Simulation summary

* rhombohedral ZnRhF6 (R-3, no. 148): r2SCAN meta-GGA electron effective mass for density of states calculations 8.3 m_e, effective density of states at the conduction band edge at 300 K 6e+20 cm⁻³, separation between the lowest conduction band and the next one of the same spin 2.30 eV, absolute energy difference between the majority- and minority-spin conduction band edges 1.95 eV, effective mass of holes 9.9 m_e, m*_DOS,h 20 m_e
* orthorhombic LaSi2P6 (Cmc2_1, no. 36): HSE06 hybrid DFT calculated direct band gap 1.47 eV, calculated band gap including spin-orbit coupling 1.44 eV